First-principles data

Crystal, Symmetry, Case, Functional, Remark, Result, measured
Zn2SSe, No. 160, -, HSE06@PBE, -, calculated widest gap near the Fermi level 2.520 eV; calculated gap between filled and empty levels 2.520 eV, -
TaNbO5, No. 26, "Mo(Ta) defect, on 1 of 4 sublattice sites", HSEsol, -, calculated widest gap near the Fermi level 2.294 eV; calculated gap between filled and empty levels 1.069 eV; net spin moment of the cell 0.999 μB; largest spin moment on one atom 0.730 μB, -
β-silicon nitride, No. 176, -, PBE+D4, -, calculated widest gap near the Fermi level 4.246 eV; calculated gap between filled and empty levels 4.246 eV, Si3N4 (amorphous): band gap 5.0 eV (approximate value)
Ga2Al2SbPAs2, No. 42, "neutral V(Ga) defect, supercell of 32 atoms", HSE06, doubtful, calculated widest gap near the Fermi level 1.106 eV; net spin moment of the cell 0.252 μB; largest spin moment on one atom 0.060 μB, -
zinc-blende gallium(III) nitride, No. 216, "P(N) defect, on 1 of 16 sublattice sites", PBEsol, -, calculated widest gap near the Fermi level 1.270 eV; calculated gap between filled and empty levels 1.270 eV, "undoped GaN (zincblende, F-43m): band gap 3.28 eV (0 K)"
Sc2SeTe2, -, nanosheet, PBEsol, -, calculated widest gap near the Fermi level 0.545 eV; calculated gap between filled and empty levels 0.545 eV, -
monoclinic gallium(II) telluride, -, "neutral V(Ga) defect (site 1 of 3), supercell of 36 atoms", PBE+D3, -, calculated widest gap near the Fermi level 0.217 eV; calculated gap between filled and empty levels 0.000 eV, "undoped GaTe (layered, C2/m): band gap 1.8 eV (0 K)"
Al4P3As, No. 160, "Se(As) defect, on 1 of 4 sublattice sites", WC, -, calculated widest gap near the Fermi level 1.273 eV; calculated gap between filled and empty levels 0.000 eV, -
Cd2SSe, No. 31, "neutral Se(S) defect, supercell of 32 atoms", HSE03, -, calculated widest gap near the Fermi level 1.732 eV; calculated gap between filled and empty levels 1.732 eV, -